DFT results

tetragonal BiCu$_{4}$O$_{4}$ (space group P4/mmm) | r2SCAN+rVV10 | volume per atom: 11.9 Å³ per atom
monoclinic Cu$_{2}$CdGeSe$_{2}$S$_{2}$ (space group C2) | DFT-r2SCAN | volume per atom: 21.3 Å³ per atom
Zn8Al8BiAs7S8 (space group Cm) | r2SCANh | volume per atom: 21.7 Å³ per atom
orthorhombic W$_{3}$TiSe$_{4}$Te$_{4}$ (space group Pmm2) | r2SCAN+rVV10 | volume per atom: 23.7 Å³ per atom